{"formula": "rhombohedral Au1 Ba6 Pt1 Rh2", "sg": "R3", "xc": "r²SCAN", "DOS at E_F [per eV per atom]": 0.68}
{"formula": "tetragonal Mn3 V4 W1", "sg": "P4/mmm", "xc": "r²SCAN", "DOS at E_F [per eV per atom]": 0.42}
{"formula": "ZrNiB4", "sg": "Cmmm", "xc": "r²SCAN", "DOS at E_F [per eV per atom]": 0.29}
{"formula": "Ag3InGa9", "sg": "C2/m", "xc": "r²SCAN", "DOS at E_F [per eV per atom]": 0.36}